DFT results

Crystal & Symmetry & System & Functional & Remark & Result \\
\hline
Ga2 Mn1 O4 & I-4 & - & r2SCAN+U & - & electron DOS effective mass 0.35 m0; N$_c$ at 300 K 5.3e+18 cm⁻³; gap to the next-higher conduction band in the same spin channel 2.47 eV; hole mass 16 m0; density-of-states mass m$_d$* for holes 14 m0; effective density of states in the valence band at 300 K 1.3e+21 cm⁻³ \\
Ge1 Se3 Zn1 & C222 & - & r2SCAN+rVV10 & - & ΔE$_f$ -0.5 eV atom⁻¹ \\
C$_{14}$H$_{18}$Cl$_2$N$_2$O$_2$ & P-1 & - & r2SCAN+rVV10 & - & ΔE$_f$ -0.3 eV atom⁻¹ \\
CaGaAlSe4 & P4/nbm & - & r2SCAN+rVV10 & - & 298 K rms displacement ⟨u_c²⟩^(1/2) of calcium atoms 0.146 Å; rms vibrational amplitude of calcium in a direction perpendicular to c at 298 K 0.122 Å; 298 K rms displacement ⟨u_c²⟩^(1/2) of gallium atoms 0.084 Å; rms vibrational amplitude of gallium in a direction perpendicular to c at 298 K 0.107 Å; 298 K rms displacement ⟨u_c²⟩^(1/2) of aluminum atoms 0.081 Å; rms vibrational amplitude of aluminum in a direction perpendicular to c at 298 K 0.112 Å \\
Al3 Mn1 Sc3 Si2 & P31m & point defect Sb$_\text{Si}$, 1/6 substitution & PBEsol & not the ground state & electronic DOS in a window of about ±0.4 eV centered on the Fermi energy 0.539 states/eV per atom; degree of spin polarisation around E$_F$ -43.41 %; largest on-site spin moment 1.444 μ_B \\
Mg3 Pd2 Zn4 & C2/m & - & r2SCAN & - & worst-axis resistivity scaling figure of merit ρ$_0$ × λ 20.9 ×10⁻¹⁶ Ω m² \\
Bi1 In2 Sb1 & I-42d & - & r2SCAN+rVV10 & - & width of the energy window where the principal components of Re ε differ in sign 0.00 eV; CIELAB chroma C*$_{ab}$ 4; lightness index L* 68; a* 4; CIE 1976 colour parameter b* 2; integrated solar absorptance A$_{sol}$ of an optically flat surface 57 % \\
Ag2 Ge1 La1 Sb1 & P4/nmm & - & r2SCAN & doubtful & electronic DOS in a window of about ±0.2 eV centered on the Fermi energy 0.120 states/eV per atom \\
Cu3 Ge1 S3 Se1 & Cm & - & r2SCAN & - & unscreened intraband plasma energy 2.90 eV; smallest eigenvalue of the unscreened plasma frequency tensor 2.77 eV; first (lowest) plasmon energy 1.28 eV; width of the transparent window on the high-energy side of the plasmon 0.00 eV; α$_s$ (opaque sample) 69 %; fraction of daylight transmitted by a 10-nm-thick film 62 % \\
Sc4Pd2AgIn & R-3m & - & PBEsol+DMFT & - & largest long-lived d-shell local moment in the paramagnetic state 0.015 μ_B; largest instantaneous d-shell magnetic moment 0.753 μ_B; ratio of the quasiparticle effective mass to the band mass 1.005 \\
CaLa3Pd8 & R3m & - & r2SCAN & - & ε$_1$ at 633 nm -1.5; imaginary part of the dielectric function at 633 nm 19 \\
Mn1 N1 Ni2 Pt1 & P4/mmm & ↑↑ spin arrangement & N12 & - & magnetic moment 0.7 μB/atom \\
Hf1 Rh2 & Cmmm & - & r2SCAN & - & mean interband ε″ (800–2500 nm) 35 \\
Sc1 Se3 Y1 & Cmcm & - & r2SCAN & - & electron DOS effective mass 0.67 m0; N$_c$ at 300 K 1.4e+19 cm⁻³; gap to the next-higher conduction band 0.53 eV; hole mass 0.53 m0; density-of-states mass m$_d$* for holes 0.60 m0; effective density of states in the valence band at 300 K 1.2e+19 cm⁻³ \\
HgCd4S5 & R3m & interstitial Mg & r2SCAN+rVV10 & - & Mg-induced change in net cell magnetic moment (one atom added) 0.00 μ_B \\
C$_{15}$H$_{17}$N$_3$O$_2$ & P2$_1$ & - & r2SCAN+rVV10 & - & Bader partial charge averaged over C sites 0.31 e; Bader partial charge averaged over H sites 0.06 e; Bader partial charge averaged over O sites -1.24 e; Bader partial charge averaged over N sites -1.03 e \\
ordered Sn$_{0.25}$Ge$_{0.75}$O$_2$ & Immm & point defect Al$_\text{Sn}$ & r2SCAN with HSE06 band edges & further charges may be stable & full width at half maximum of the emission band at 300 K for electron capture at charge 0 0.69 eV \\
Ir1 Ni1 Pt1 Ru1 & P4mm & - & r2SCAN & - & Im ε$_{inter}$ at ħω = 3 eV 18; Im ε$_{inter}$ at ħω = 5 eV 5.7 \\
cassiterite (SnO$_2$) & - & V$_\text{Sn}$–Sb$_\text{Sn}$ pair & PBE0 & Sb_Sn–v_Sn can rearrange into a lower defect & (−2/−3) CTL above the VBM 2.63 eV \\
Cmcm TiSi2(010) on Fm-3m SrS(100) & - & - & r2SCAN+rVV10 & this method failed a lab check: work of separation & separation work 0.856 J m-2 \\
In1 N1 Y3 & Pm-3m & +2.25% biaxial strain in (001), no Poisson relaxation & PBEsol & - & lowest ω$_{opt}$(Γ) (< 0 if imaginary) 102.8 cm⁻¹; ρ$_{ab}$ (phonon-limited, 300 K) 25.52 μΩ-cm; c-axis resistivity due to electron-phonon scattering at 300 K 25.91 μΩ-cm; electron-phonon mass enhancement parameter λ 0.206; electron mean free path at 300 K 9.773 nm \\
F6 Mo1 Ni1 & R-3 & - & vdW-DF2 & - & volume per atom 13 Å^3/atom \\
TaTi3S4Se4 & P3m1 & - & rVV10 & - & lowest ω$_{opt}$(Γ) (< 0 if imaginary) 10.81 cm⁻¹ \\
MgAg2Cu & I-4m2 & (100) surface, 9.8 Å film & PBEsol & - & workfunction 4.1 eV \\